Calculated properties

According to r²SCAN, AlSc in Pbcm has an asymptotic Curie temperature of 45 K.
At the HSE06 level, CuAgLi2Br4 in Pmn2_1 shows a calculated direct gap Eg^dir of 3.34 eV and a calculated band gap including spin-orbit coupling of 3.32 eV.